Computed values

Hf2Ta3C3N2 (space group I4/mmm, #139) | r2SCAN meta-GGA | volume of the conventional unit cell (20 atoms) 226.8 Å³
Al2IrO6 (space group P321) | r2SCAN meta-GGA | cell volume 254.6 Å³ | number of formula units Z 3 | volume per atom 9.430 Å³
Ga3P3Te4Se2 (space group P-1, #2) | DFT-LDA | conventional cell volume 266.8 Å³ | number of formula units Z 1
La-Pd-Au compound LaPd3Au2 (space group P6/mmm, #191) | OFR2 | unit cell volume (Z = 1) 114.2 Å³ | volume per atom 19.03 Å³